First-principles data

HgInAlTe4 (space group I-4) by r²SCAN+rVV10 → cell volume V 470.1 Å³, number of atoms in the cell 14
Pb3SnS3I2 (space group P3m1, trigonal) by r²SCAN+rVV10 → conventional cell volume 274.0 Å³, number of formula units Z 1
Sc2CSe (space group P6_3/mmc, hexagonal) by HSE06 hybrid DFT → volume of the unit cell (Z = 2) 130.2 Å³, volume per atom 16.27 Å³
YPdZnSi2 (space group I-4m2, tetragonal) by r2SCAN meta-GGA → unit cell volume 168.0 Å³, number of atoms in the cell 10, volume per atom 16.80 Å³